Q: What does vdW-DF-cx give for the Nb-V-Rh-In compound Nb3VRh4In2 [No. 38] (remark: doubtful: it includes the strain energy of another functional's geometry)?
A: The V2Rh2In–Nb2Rh2In mixing energy (I4/mmm endmembers as reference) is 21.55 meV atom⁻¹.